compound & symmetry & functional & average linear thermal expansion coefficient at 300 K [ppm/K] & average linear CTE (300–1000 K) [ppm/K] & α$_L$ (full QHA, 300 K) [ppm/K] & thermodynamic Gruneisen parameter (300 K) & rate of pressure rise with temperature at constant volume at 300 K [MPa/K] & ΔV$_{ZP}$/V$_{static}$ [% of volume] \\
\hline
cubic ordered Cd$_{0.75}$Zn$_{0.25}$Te & P-43m, #215 & r²SCAN+rVV10 & 6.0 & 6.3 & 6.3 & 0.65 & 0.80 & 0.29 \\